With DFT (r2SCAN), we obtain for tetragonal HfTi2In in P4/mmm, no. 123 a ΔEf of -0.18 eV per atom.

With DFT (r2SCAN), we obtain for orthorhombic BaInGa2Ge in Imm2, no. 44 a Ba 5d PDOS at EF (states/eV/Ba atom) of 0.21, an In 5s PDOS at EF (states/eV/In atom) of 0.076, an In 5p PDOS at EF (states/eV/In atom) of 0.16, a Ga 4s PDOS at EF (states/eV/Ga atom) of 0.064, a Ga 4p PDOS at EF (states/eV/Ga atom) of 0.17 and a Ge 4s PDOS at EF (states/eV/Ge atom) of 0.036.

Calculations on trigonal Ca3Pt2Zn2As4 in P-3m1, no. 164 with DFT (r2SCAN) yield a resistivity–mean free path product along the worst axis of 889 ×10⁻¹⁶ Ω m².

Calculations on Co4ZnAl5 in P4/mmm with DFT (r2SCAN) yield a magnetic moment of 0.00 μB per atom.